Calculated properties

W₂MoSe₂S₄ [No. 156] by r2SCAN and r2SCAN+rVV10 (remark: signs depend on the cell's orientation) -> electrons' part of the Pockels coefficient (r33) 0.69 pm/V, electrons' part of the Pockels coefficient (r51) -0.12 pm/V, electrons' part of the Pockels coefficient (r13) -0.05 pm/V, electrons' part of the Pockels coefficient (r22) -0.06 pm/V
Ca₁₁Al₁₄O₃₂ [No. 5] by r²SCAN (remark: signs depend on the cell's orientation) -> electrons' part of the Pockels coefficient (r12) 0.15 pm/V, electrons' part of the Pockels coefficient (r61) 0.15 pm/V, electrons' part of the Pockels coefficient (r22) -0.23 pm/V, electrons' part of the Pockels coefficient (r63) 0.07 pm/V, electrons' part of the Pockels coefficient (r52) 0.07 pm/V, electrons' part of the Pockels coefficient (r41) 0.07 pm/V
Cu₂SiSe₂S [No. 36] by r²SCAN (remark: signs depend on the cell's orientation) -> electrons' part of the Pockels coefficient (r51) 1.38 pm/V, electrons' part of the Pockels coefficient (r42) 1.09 pm/V, electrons' part of the Pockels coefficient (r13) 1.46 pm/V, electrons' part of the Pockels coefficient (r33) -0.91 pm/V, electrons' part of the Pockels coefficient (r23) 1.25 pm/V
ordered AgAlTe₁.₅S₀.₅ [No. 5] by r2SCAN and r2SCAN+rVV10 (remark: signs depend on the cell's orientation) -> electrons' part of the Pockels coefficient (r43) -1.72 pm/V, electrons' part of the Pockels coefficient (r63) -1.60 pm/V, electrons' part of the Pockels coefficient (r12) 1.25 pm/V, electrons' part of the Pockels coefficient (r32) -1.72 pm/V, electrons' part of the Pockels coefficient (r52) -1.60 pm/V, electrons' part of the Pockels coefficient (r41) -1.53 pm/V